With DFT (LDA), we obtain for a sheet of NiS2 (space group P21/c) (2 layers) a surface electron affinity χ of 4.91 eV.